First-principles data

- Cr2P3 (C2/m): r2SCAN meta-GGA (remark: metallic, and in good metals electrons carry most of the heat) bulk over shear modulus 1.14, longitudinal sound speed 6.81 km/s, transverse sound speed 4.33 km/s, mean sound speed 4.76 km/s, Debye temperature 580 K, minimum lattice thermal conductivity 1.4 W/(m K)
- La2MgGa (P4/mmm): r2SCAN meta-GGA (remark: metallic, and in good metals electrons carry most of the heat) bulk over shear modulus 2.01, longitudinal sound speed 3.61 km/s, transverse sound speed 1.97 km/s, mean sound speed 2.20 km/s, Debye temperature 213 K, minimum lattice thermal conductivity 0.44 W/(m K)
- RuRhCa<sub>2</sub>O<sub>6</sub> (P2<sub>1</sub>/c, monoclinic): r2SCAN meta-GGA bulk over shear modulus 2.23, longitudinal sound speed 7.31 km/s, transverse sound speed 3.87 km/s, mean sound speed 4.33 km/s, Debye temperature 574 K, minimum lattice thermal conductivity 1.7 W/(m K)
- CdAu<sub>3</sub> (I4/mmm, tetragonal): r2SCAN meta-GGA (remark: metallic, and in good metals electrons carry most of the heat) bulk over shear modulus 5.31, longitudinal sound speed 3.19 km/s, transverse sound speed 1.24 km/s, mean sound speed 1.40 km/s, Debye temperature 159 K, minimum lattice thermal conductivity 0.46 W/(m K)